r2SCAN meta-GGA predicts that samarium metaphosphate [C222_1, no. 20] has a unit cell volume of 683.8 Å³ and a number of atoms in the cell of 52.

r²SCAN+rVV10 gives FeNbTe2 [Pmna] a unit cell volume (16 atoms) of 377.3 Å³.

DFT (PBEsol) predicts that RuTl2 [Fddd, no. 70] has a unit cell volume of 486.5 Å³ and a number of atoms in the cell of 24.

DFT (PBEsol) gives Ba3Ca2Bi2O2 [P-4m2, no. 115] a unit cell volume of 266.2 Å³ and a number of formula units Z of 1.